Computed values

Crystal	Symmetry	Method	Result
Cd2SnGeP4	I-4	DFT (r2SCAN)	volume of the conventional unit cell 383.0 Å³; number of atoms in the cell 16
Ba₂InO₄	I4/mmm	hybrid DFT (HSE06)	volume of the conventional unit cell (Z = 2) 235.1 Å³
C6H12Cl2HgN4S3	P-1	r2SCAN+rVV10	volume of the conventional unit cell 659.7 Å³; number of atoms in the cell 56
ZrSSe	P3m1	PET-OMAD-S+D3(BJ) (machine-learned potential)	volume of the conventional unit cell (Z = 1) 64.47 Å³
Ga₂B₂P₃Sb	R3m	DFT-PBEsol	volume of the conventional unit cell (hexagonal axes) 416.5 Å³; number of formula units Z 3
KYSiSe4	C2/m	r2SCAN+rVV10	volume of the conventional unit cell (Z = 4) 868.0 Å³
KYS2	R-3m	DFT-PBE	volume of the conventional unit cell (hexagonal axes) 312.5 Å³; number of formula units Z 3
iridarsenite (iridium diarsenide)	-	vdW-DF3-opt2	volume of the conventional unit cell (Z = 4) 213.5 Å³; volume per atom 17.79 Å³